Calculated properties

formula; space group; method; result
CoPS; P21/c; SevenNet-l3i5 (machine-learned potential); "unit cell volume (Z = 4) 162.0 Å³; volume per atom 13.50 Å³"
PrCoIn2; Cmmm; DFT-r2SCAN; conventional cell volume (16 atoms) 382.4 Å³
zinc-blende AlP; F-43m; DFT-PBEsol; unit cell volume (Z = 4) 164.2 Å³
NbIrGe; P-42m; GAM; unit cell volume (Z = 4) 222.7 Å³